Formula	Symmetry	Functional	Remark	Result
AlWReO$_{8}$	P3m1, #156	r2SCAN+rVV10	-	conventional cell volume 156.6 Å³; number of atoms in the cell 11
Ni$_{2}$Al	Cmc2$_{1}$, #36	PET-MAD-S 1.6 (machine-learned potential)	-	conventional cell volume (12 atoms) 139.7 Å³
ScZrNi$_{4}$Al$_{2}$	P-6m2, #187	WC	-	conventional cell volume 113.7 Å³; number of atoms in the cell 8; volume per atom 14.22 Å³
RbKMn2N2	P4mm	r²SCAN	-	conventional cell volume (6 atoms) 157.1 Å³; volume per atom 26.19 Å³
LiAgC$_{2}$	P-6m2, #187	r²SCAN	-	conventional cell volume (4 atoms) 65.23 Å³
Pt$_{4}$AuNi$_{5}$	P4/mmm, #123	PET-OMat-S (machine-learned potential)	-	conventional cell volume (10 atoms) 135.1 Å³; volume per atom 13.51 Å³
wurtzite BeTe	-	GGA-PBE	doubtful: the cell isn't fully relaxed	conventional cell volume (Z = 2) 89.88 Å³
Pd$_{2}$GeSi	P2$_{1}$/m, #11	GGA-PBEsol	-	conventional cell volume 121.6 Å³; number of formula units Z 2
Pb3ZnSTe3	R3m	HSE	-	conventional cell volume (hexagonal axes, Z = 3) 885.4 Å³
LaMn3V4O12	C2/m	PBE+U	-	conventional cell volume 435.2 Å³; number of formula units Z 2; volume per atom 10.88 Å³
InSb$_{3}$Te$_{6}$	R-3m, #166	rev-vdW-DF2	-	conventional cell volume (hexagonal axes, Z = 6) 1939 Å³
BeCdSeTe	Pmm2, #25	r²SCAN	-	conventional cell volume 101.7 Å³; number of atoms in the cell 4
Sc$_{7}$Ir$_{2}$Te$_{2}$	Imm2, #44	r²SCAN	-	conventional cell volume 485.8 Å³; number of atoms in the cell 22
Ga$_{5}$AlAs$_{6}$	P3m1, #156	GFN1-xTB (tight binding)	-	conventional cell volume 283.9 Å³; number of formula units Z 1; volume per atom 23.66 Å³
Pb$_{3}$Zn$_{3}$Se$_{5}$Te	P3m1, #156	r²SCAN	-	conventional cell volume (Z = 1) 371.1 Å³
CuMg$_{31}$Ti$_{7}$NbN$_{32}$	P1, #1	r2SCANh	-	conventional cell volume (72 atoms) 853.9 Å³